First-principles data

According to phonons alone in r2SCAN, at 300 K, orthorhombic Mo-Ru-Al compound MoRu6Al5 (Immm) has an electron mean free path at 300 K of 13.7 nm and a ρph(300 K) of 14.20 μΩ cm.
At the phonons alone in r2SCAN, at 300 K level, rhombohedral Zr3N (zirconium nitride) (R-3c) shows an electron mean free path at 300 K of 2.6 nm and a ρph(300 K) of 65.48 μΩ cm.
At the phonons alone in PBEsol, at 300 K level, orthorhombic Er3CSe2 (Immm) shows an electron mean free path at 300 K of 5.2 nm.